Simulation summary

crystal	space group	functional	remark	result
HfPd3	Pm-3m	r2SCAN	-	unit-cell volume (Z = 1) 63.10 Å³
MoNbCN	P4/mmm	PBEsol	-	unit cell volume (4 atoms) 41.64 Å³
tungsten trioxide (WO₃)	P4/nmm, No. 129	PET-OMAD-S (machine-learned potential)	-	volume of the conventional unit cell (Z = 2) 111.3 Å³; volume per atom 13.91 Å³
AlAsIn₂P₂	P3m1, No. 156	r2SCAN	-	cell volume V 148.3 Å³; number of atoms in the cell 6; volume per atom 24.72 Å³
PbMgF₆ (lead magnesium fluoride)	R3̄, No. 148	r²SCAN+U	-	cell volume V (hexagonal axes, Z = 3) 330.0 Å³
Sc3NiAl3Si2	P-62m	r2SCAN	-	unit cell volume 147.9 Å³; number of atoms in the cell 9
Hf₃ZrBi₂P₂ (hafnium zirconium bismuth phosphide)	P3m1, No. 156	SCAN+rVV10	-	cell volume 166.8 Å³; number of formula units Z 1; volume per atom 20.85 Å³
Fe-Co-Pt-Mn compound Fe₂Co₃Pt₇Mn₂	P4mm, No. 99	SevenNet-0 (machine-learned potential)	-	unit-cell volume 192.6 Å³; number of formula units Z 1
Sc2MnAuC	P4/mmm	r2SCAN	not the ground state; doubtful	unit-cell volume (5 atoms) 80.76 Å³
SrCmI4	C2/c	r²SCAN+rVV10	-	unit cell volume 892.8 Å³; number of atoms in the cell 24
Th₆AuGe₂ (thorium gold germanide)	I4/mcm, No. 140	r2SCAN	-	conventional cell volume (Z = 4) 1009 Å³
Hf₃Zr₂Nb₃N₈ (hafnium zirconium niobium nitride)	Cmme, No. 67	r2SCAN	-	unit cell volume (128 atoms) 1463 Å³